Simulation summary

r2SCAN predicts that Ba2Ni2Al [No. 15] has a barium electric field gradient (Vzz) of -8.57 ×10²¹ V/m², an EFG asymmetry (Ba) of 0.79, an abs(CQ) for Ba of 48.9 MHz, a highest nuclear quadrupole resonance frequency of barium of 26.9 MHz, a nickel electric field gradient (Vzz) of 1.80 ×10²¹ V/m² and an EFG asymmetry (Ni) of 0.31.
r2SCAN gives Ge(SeO3)2 [No. 14] an elastic tensor component C11 of 159 GPa, an elastic tensor component C12 of 32.4 GPa, an elastic tensor component C13 of 24.3 GPa, an elastic tensor component C22 of 40.8 GPa, an elastic tensor component C23 of 33.6 GPa and an elastic tensor component C33 of 64.9 GPa.